DFT results

S8Tl4TmY3 [R-3m] was studied in r2SCAN+rVV10 shifted to the HSE06 gap, where its ordinary-ray index of refraction at a wavelength of 589 nm equals 2.70 and its n (E ∥ c, λ = 589 nm) equals 2.81.
Ga3La2PtZn4 [P-4m2] was studied in r2SCAN, where its average Bader charge of La equals 1.53 e, its average Bader charge of Pt equals -1.20 e, its average Bader charge of Zn equals -0.14 e and its average Bader charge of Ga equals -0.43 e.
Within r2SCAN, H3Na2Rb [Immm] is found to have a Rb 4p electron count per atom (filled states) of 6.0, a mean energy of the filled rubidium 4p states measured from the valence band edge of -10.67 eV, a H 1s electron count per atom (filled states) of 1.6 and a mean energy of the filled hydrogen 1s states measured from the valence band edge of -0.94 eV.
Within r2SCAN with HSE06 band edges, a substitutional selenium impurity at the bromine site in BrMoNdO4 [P-1] (2i site, fractional coordinates 0.24, 0.03, 0.48, growth regime where this defect forms most readily) is found to have a defect formation energy at mid-gap of 1.71 eV.
Within r2SCAN with HSE06 band edges, interstitial N in AlN [F-43m] (remark: further charges may be stable) is found to have a zero-phonon line energy E_ZPL for capture of a hole by the defect with charge 0 of 2.44 eV, a lattice reorganization energy λ (h⁺ capture, initial q = 0) of 1.25 eV, a ⟨ħω⟩ (h⁺ capture, initial q = 0) of 83 meV, a lower bound on the Huang–Rhys factor S for hole capture in charge state 0 of 15.0, a classical hole capture barrier from the configuration coordinate diagram (initial charge 0) of 0.28 eV and a peak photon energy emitted if hole capture by the 0 charge state is radiative of 1.19 eV.
Within r2SCAN, the (20-1) surface plane of CrRh2Se4 [C2/m] (Se termination above Rh, Se and Cr) is found to have a magnetization integrated within the sphere around each topmost Cr atom of 3.19 Bohr magnetons.
Within r2SCAN, LaCu2Sn2 [I4/mmm] is found to have an unscreened intraband plasma energy of 4.88 eV, a lowest bare plasma energy over all polarisations of 4.74 eV, a lowest volume plasmon energy E_p of 13.20 eV, a fraction of incident sunlight absorbed by an opaque specimen of 45 %, a light transmittance τ_v of a 10 nm layer of 26 % and a spectral width of the hyperbolic regime of 0.00 eV.
Within r2SCAN, AgBa3Bi2O9 [P-3m1] is found to have an Ag 4d partial density of states at the Fermi level per eV per Ag atom of 1.17, a Ba 5d partial density of states at the Fermi level per eV per Ba atom of 0.002, a Bi 6s partial density of states at the Fermi level per eV per Bi atom of 0.077, a Bi 6p partial density of states at the Fermi level per eV per Bi atom of 0.067 and an O 2p partial density of states at the Fermi level per eV per O atom of 0.25.
C18H10O4 [P-1] was studied in HSE06, where its calculated smallest direct gap equals 2.14 eV and its bandgap calculated with spin–orbit coupling (SOC) equals 1.97 eV.
ordered MgRuSn0.5Ge0.5 [P4mm] was studied in r2SCAN, where its Ru 4d partial density of states at the Fermi level per eV per Ru atom equals 0.76, its Sn 5s partial density of states at the Fermi level per eV per Sn atom equals 0.005, its Sn 5p partial density of states at the Fermi level per eV per Sn atom equals 0.19, its Ge 4s partial density of states at the Fermi level per eV per Ge atom equals 0.026 and its Ge 4p partial density of states at the Fermi level per eV per Ge atom equals 0.20.
Within HSE06, a neutral indium antisite on the arsenic site (site 3 of 8) in ordered In0.625Al0.375As [Pm] (supercell of 32 atoms) is found to have a calculated E_LUMO − E_HOMO of 0.000 eV.
Within r2SCAN, Ti6VZn5 [Cmmm] is found to have an atomic volume of 15.4 A^3/atom.